First-principles data

YRuIrGa₂ (space group I4̄m2); r2SCAN meta-GGA; unit cell volume (Z = 2) 178.3 Å³; volume per atom 17.83 Å³
K₂TlInBr₄ (space group P2/m); r2SCAN+SOC; unit cell volume (Z = 1) 292.8 Å³
AgPd(IO3)3 (space group P-1); vdW-DF3-opt2; unit cell volume (Z = 2) 424.8 Å³
Y₄Ru₃Cu (space group P4/mmm); r2SCAN meta-GGA; unit cell volume (8 atoms) 158.2 Å³
LuRhPtAu (space group Pmmm); DFT (PBEsol); unit cell volume (Z = 1) 66.00 Å³
KAgO2 (space group Cmcm); r2SCAN meta-GGA; unit cell volume (Z = 4) 299.2 Å³
InB₃N₄ (space group P3m1); revPBE+D3(BJ); unit cell volume (8 atoms) 62.68 Å³; volume per atom 7.834 Å³
Y₄PtCu₃ (space group Pmm2); r2SCAN meta-GGA; unit cell volume (Z = 1) 174.1 Å³; volume per atom 21.76 Å³
Sc₂LaAlO₆ (space group R3); r2SCAN meta-GGA; unit cell volume (hexagonal axes, 30 atoms) 359.6 Å³
Ti3IrRh2 (space group P4/mmm); DFT (PBEsol); unit cell volume (6 atoms) 86.89 Å³
bismuth oxysulfide (space group Fmmm); LAK; unit cell volume 371.1 Å³; number of atoms in the cell 20
Tl₂O₆BrCl (space group R3m); DFT (PBEsol); unit cell volume (hexagonal axes) 522.2 Å³; number of atoms in the cell 30; volume per atom 17.41 Å³
SrLa₄Sb₅ (space group Immm); r2SCAN+rVV10; unit cell volume (20 atoms) 705.6 Å³; volume per atom 35.28 Å³
ReNbB₂ (space group Amm2); HSEsol; unit cell volume 82.53 Å³; number of formula units Z 2
cubic spinel cadmium indate; DFT-LDA; unit cell volume 766.5 Å³; number of atoms in the cell 56; volume per atom 13.69 Å³
TeO₂F₂ (space group P4/mmm); r2SCAN+rVV10; unit cell volume 89.70 Å³; number of atoms in the cell 5